1. PbBr₃ (#12), [100], [010] shear strain component = +1.12%: r2SCAN+rVV10 mean NN distance 2.862 Å, minimum distance from Pb to its nearest neighbors 2.980 Å, longest Pb bond length in the first coordination shell 3.211 Å
2. C49 TiSi2 (Cmcm), at 600 K: DFT-r2SCAN median mean free path of heat-carrying phonons 15 nm, median vg of heat-carrying phonons 3.8 km/s, median lifetime of the phonons responsible for heat conduction 4.1 ps